{"formula": "Ca3Cd2O5", "sg": "C2/m", "xc": "r2SCAN+rVV10", "volume of the conventional unit cell [Å³]": 265.6, "number of formula units Z": 2}
{"formula": "ZrPtIn", "sg": "F-43m", "xc": "DFT-PBEsol", "cell volume V (12 atoms) [Å³]": 257.9}
{"formula": "Pb2ZrTiO6", "sg": "P4mm", "xc": "MACE-MPA-0 (machine-learned potential)", "cell volume V [Å³]": 146.8, "number of atoms in the cell": 10, "volume per atom [Å³]": 14.68}
{"formula": "ordered BaZr0.5Ti0.5O3", "sg": "Amm2", "xc": "rigid-ion Morse (force field)", "remark": "doubtful", "unit cell volume [Å³]": 277.0, "number of atoms in the cell": 20}
{"formula": "zirconium carbide", "sg": "P6_3mc", "xc": "DFT-PBEsol", "unit cell volume [Å³]": 508.3, "number of atoms in the cell": 32}
{"formula": "La2Co2Ga2C", "sg": "C2/m", "xc": "DFT (r2SCAN)", "unit cell volume [Å³]": 262.6, "number of formula units Z": 2, "volume per atom [Å³]": 18.76}
{"formula": "Ag2Zn2InGa", "sg": "Pm", "xc": "DFT (r2SCAN)", "unit cell volume [Å³]": 106.0, "number of formula units Z": 1}
{"formula": "wurtzstannite Cu2HgGeS4", "xc": "MACE-MPA-0 (machine-learned potential)", "unit cell volume [Å³]": 328.7, "number of formula units Z": 2, "volume per atom [Å³]": 20.55}
{"formula": "Y12Co5Al", "sg": "Immm", "xc": "DFT (r2SCAN)", "volume of the unit cell [Å³]": 887.8, "number of atoms in the cell": 36}
{"formula": "gallium antimonide-I", "xc": "DFT-PBEsol", "unit cell volume [Å³]": 228.4, "number of atoms in the cell": 8}
{"formula": "In2W2O5", "sg": "P-1", "xc": "DFT (r2SCAN)", "unit cell volume (36 atoms) [Å³]": 580.0}
{"formula": "Tb2Pd2In", "sg": "P4/mbm", "xc": "DFT (r2SCAN)", "unit-cell volume (Z = 2) [Å³]": 221.2}
{"formula": "Hf2Zr2Al3", "sg": "P6/mmm", "xc": "N12", "unit cell volume (7 atoms) [Å³]": 134.1}
{"formula": "GdBiS3", "sg": "Cm", "xc": "DFT-PBEsol", "unit cell volume [Å³]": 569.0, "number of formula units Z": 4, "volume per atom [Å³]": 28.45}
{"formula": "Sc6RuP2", "sg": "P-62m", "xc": "DFT (r2SCAN)", "unit cell volume [Å³]": 173.1, "number of atoms in the cell": 9}
{"formula": "Cs2SnSe3", "sg": "C2/m", "xc": "r2SCAN+rVV10", "unit cell volume [Å³]": 943.0, "number of atoms in the cell": 24, "volume per atom [Å³]": 39.29}
{"formula": "Li2BaCl4", "sg": "I-42m", "xc": "r2SCAN+rVV10", "unit-cell volume [Å³]": 340.9, "number of formula units Z": 2}
{"formula": "CdZnS2", "sg": "P-4m2", "xc": "DFT (r2SCAN)", "volume of the unit cell [Å³]": 89.24, "number of formula units Z": 1}
{"formula": "ordered Zn0.2Hg0.8S0.4Se0.6", "sg": "I-4m2", "xc": "DFT-PBEsol", "volume of the unit cell (20 atoms) [Å³]": 521.8}
{"formula": "Au4Cu4Ge", "sg": "I4/mmm", "xc": "DFT-PBEsol", "volume of the unit cell (18 atoms) [Å³]": 263.6}
{"formula": "Hg3S2Se", "sg": "Pmn2_1", "xc": "PET-OMAD-S (machine-learned potential)", "volume of the conventional unit cell [Å³]": 317.1, "number of formula units Z": 2}
{"formula": "Sc3Ga2Al3N8", "sg": "Cm", "xc": "DFT-PBE", "unit cell volume [Å³]": 321.5, "number of formula units Z": 2, "volume per atom [Å³]": 10.05}
{"formula": "CdGa4Sb4S", "sg": "Cm", "xc": "DFT-PBEsol", "volume of the unit cell (20 atoms) [Å³]": 558.0}
{"formula": "GeZrCSn", "sg": "R3m", "xc": "DFT (LDA)", "volume of the conventional unit cell (hexagonal axes) [Å³]": 247.7, "number of formula units Z": 3}
{"formula": "HgCd2SSe2", "sg": "P3m1", "xc": "DFT (LDA)", "cell volume [Å³]": 157.4, "number of formula units Z": 1}
{"formula": "CuAu2AgIn", "sg": "P3m1", "xc": "DFT-PBEsol", "conventional cell volume (Z = 1) [Å³]": 91.29}
{"formula": "NbPd5Zn", "sg": "P4/mmm", "xc": "SG4", "cell volume V (Z = 1) [Å³]": 107.4, "volume per atom [Å³]": 15.35}
{"formula": "C11H9Cl2NO6", "sg": "P-1", "xc": "r2SCAN+rVV10", "volume of the unit cell [Å³]": 584.1, "number of atoms in the cell": 58}
{"formula": "Ta5Rh", "sg": "Cmmm", "xc": "DFT (r2SCAN)", "unit-cell volume (Z = 10) [Å³]": 1048, "volume per atom [Å³]": 17.47}
{"formula": "Nb4VRu3", "sg": "Cmmm", "xc": "DFT (r2SCAN)", "unit cell volume [Å³]": 250.9, "number of atoms in the cell": 16}
{"formula": "CaAuZn3", "sg": "I4mm", "xc": "PET-OMat-S (machine-learned potential)", "volume of the unit cell [Å³]": 200.0, "number of atoms in the cell": 10}
{"formula": "ScAlCO", "sg": "P6_3mc", "xc": "r2SCAN+rVV10", "cell volume V (8 atoms) [Å³]": 92.32}